- Pd2CuAu3 [#65]: r2SCAN interband part of Im ε(ω) at a photon energy of 3 eV 11, interband part of Im ε(ω) at a photon energy of 5 eV 4.9
- AgGa8 [I4/mmm]: r2SCAN interband part of Im ε(ω) at a photon energy of 0.5 eV 281, interband part of Im ε(ω) at a photon energy of 0.75 eV 156, interband part of Im ε(ω) at a photon energy of 1 eV 95, interband part of Im ε(ω) at a photon energy of 1.25 eV 61, interband part of Im ε(ω) at a photon energy of 1.5 eV 45, interband part of Im ε(ω) at a photon energy of 2 eV 21
- Sc2Rh3In2 [#166]: r2SCAN interband part of Im ε(ω) at a photon energy of 0.5 eV 40, interband part of Im ε(ω) at a photon energy of 0.75 eV 35, interband part of Im ε(ω) at a photon energy of 1 eV 34, interband part of Im ε(ω) at a photon energy of 1.25 eV 21, interband part of Im ε(ω) at a photon energy of 1.5 eV 20, interband part of Im ε(ω) at a photon energy of 2 eV 15
- CaHfPd2 [#123]: r2SCAN interband part of Im ε(ω) at a photon energy of 3 eV 6.4, interband part of Im ε(ω) at a photon energy of 5 eV 11
- AcRuIrGe2 [#119]: r2SCAN interband part of Im ε(ω) at a photon energy of 3 eV 11, interband part of Im ε(ω) at a photon energy of 5 eV 9.3
- MgPd3Al9 [#12]: r2SCAN interband part of Im ε(ω) at a photon energy of 3 eV 16, interband part of Im ε(ω) at a photon energy of 5 eV 5.6
- SrFeCoSi2 [I-4m2]: r2SCAN interband part of Im ε(ω) at a photon energy of 3 eV 11, interband part of Im ε(ω) at a photon energy of 5 eV 6.9
- FrInTe [#63]: r2SCAN+rVV10 interband part of Im ε(ω) at a photon energy of 3 eV 6.1, interband part of Im ε(ω) at a photon energy of 5 eV 6.2
- ordered Ca3Mg0.5Zn0.5 [#139]: r2SCAN interband part of Im ε(ω) at a photon energy of 3 eV 3.7, interband part of Im ε(ω) at a photon energy of 5 eV 2.6
- Hg2Cd [#139]: r2SCAN interband part of Im ε(ω) at a photon energy of 0.5 eV 29, interband part of Im ε(ω) at a photon energy of 0.75 eV 40, interband part of Im ε(ω) at a photon energy of 1 eV 56, interband part of Im ε(ω) at a photon energy of 1.25 eV 37, interband part of Im ε(ω) at a photon energy of 1.5 eV 20, interband part of Im ε(ω) at a photon energy of 2 eV 13
- Sc3Ni2 [R-3]: r2SCAN interband part of Im ε(ω) at a photon energy of 0.5 eV 87, interband part of Im ε(ω) at a photon energy of 0.75 eV 57, interband part of Im ε(ω) at a photon energy of 1 eV 41, interband part of Im ε(ω) at a photon energy of 1.25 eV 30, interband part of Im ε(ω) at a photon energy of 1.5 eV 23, interband part of Im ε(ω) at a photon energy of 2 eV 20
- Ba2CuGa7 [P-4m2]: r2SCAN interband part of Im ε(ω) at a photon energy of 3 eV 18, interband part of Im ε(ω) at a photon energy of 5 eV 6.5
- L12 MnZn3 [Pm-3m]: r2SCAN interband part of Im ε(ω) at a photon energy of 0.5 eV 28, interband part of Im ε(ω) at a photon energy of 0.75 eV 30, interband part of Im ε(ω) at a photon energy of 1 eV 26, interband part of Im ε(ω) at a photon energy of 1.25 eV 42, interband part of Im ε(ω) at a photon energy of 1.5 eV 41, interband part of Im ε(ω) at a photon energy of 2 eV 29
- SrIr2Zn2 [#139]: r2SCAN interband part of Im ε(ω) at a photon energy of 0.5 eV 25, interband part of Im ε(ω) at a photon energy of 0.75 eV 20, interband part of Im ε(ω) at a photon energy of 1 eV 22, interband part of Im ε(ω) at a photon energy of 1.25 eV 23, interband part of Im ε(ω) at a photon energy of 1.5 eV 25, interband part of Im ε(ω) at a photon energy of 2 eV 30
- Ag5Ga3 [#71]: r2SCAN interband part of Im ε(ω) at a photon energy of 3 eV 10, interband part of Im ε(ω) at a photon energy of 5 eV 3.4
- LaNiSi [#194]: r2SCAN interband part of Im ε(ω) at a photon energy of 3 eV 8.9, interband part of Im ε(ω) at a photon energy of 5 eV 7.2